PBE run on thallium tetrafluoroaluminate [I-42m] finished: total magnetic moment = 0.00 μB/formula unit